CdAl (R-3m, #166) / PBE / unit-cell volume (hexagonal axes): 120.7 Å³ / number of atoms in the cell: 6
InAlSn4P2 (P-6m2, #187) / PBEsol / cell volume V: 186.8 Å³ / number of formula units Z: 1
Pt5Au (Cmmm, #65) / PET-OMat-S (machine-learned potential) / cell volume (Z = 2): 191.4 Å³
Mg2Ge3S3Se2 (R-3m, #166) / r²SCAN / unit cell volume (hexagonal axes): 606.7 Å³ / number of atoms in the cell: 30
rock-salt InSb (Fm-3m) / r²SCAN / unit-cell volume (8 atoms): 225.5 Å³
SnHfBr6 (C2/m, #12) / rev-vdW-DF2 / cell volume V: 529.3 Å³ / number of atoms in the cell: 16
NaGaP (P-3m1, #164) / r²SCAN / volume of the conventional unit cell: 145.4 Å³ / number of formula units Z: 2
Sn5S2SeTe2 (I4mm) / LAK / volume of the conventional unit cell: 638.5 Å³ / number of atoms in the cell: 20 / volume per atom: 31.92 Å³
Sc2PdZn (P4/mmm, #123) / HSEsol / unit cell volume (4 atoms): 71.34 Å³ / volume per atom: 17.83 Å³
Rb2CdF2Cl2 (I4/mmm, #139) / B3LYP+SOC / unit cell volume: 353.8 Å³ / number of atoms in the cell: 14
potassium trithiostannate (K2SnS3) (C2/m, #12) / r²SCAN / volume of the unit cell: 738.2 Å³ / number of atoms in the cell: 24
HfZrTa4Mo2C6 (Pm, #6) / PBEsol / unit cell volume: 171.0 Å³ / number of formula units Z: 1
Mo6RhPb (Pm-3) / MACE-MPA-0 (machine-learned potential) / cell volume: 130.0 Å³ / number of atoms in the cell: 8 / volume per atom: 16.25 Å³
TiPtTe4 (P-3m1, #164) / rVV10 / unit-cell volume: 166.7 Å³ / number of atoms in the cell: 6 / volume per atom: 27.78 Å³
titanium dioxide (TiO2) (Pnma, #62) / GFN1-xTB (tight binding) (remark: doubtful: it relaxed to a cell whose proportions differ from the given one's by over 8%) / unit cell volume (12 atoms): 178.1 Å³ / volume per atom: 14.84 Å³
HfRe2 (P6_3/mmc, #194) / r²SCAN / unit cell volume (12 atoms): 205.2 Å³